compound & space group & theory & result \\
\hline
LaSb$_{2}$P & Pm, monoclinic & r2SCAN+rVV10 & solar-weighted absorptance of an optically thick sample 45 %; bandwidth of hyperbolic dispersion 0.00 eV; average interband ε₂ between 800 and 2500 nm 36 \\
BiZn$_{2}$IrO$_{8}$ & Cmmm, orthorhombic & r²SCAN & solar-weighted absorptance of an optically thick sample 65 %; T$_{lum}$ (film thickness 10 nm) 45 %; bandwidth of hyperbolic dispersion 0.00 eV; average interband ε₂ between 800 and 2500 nm 10 \\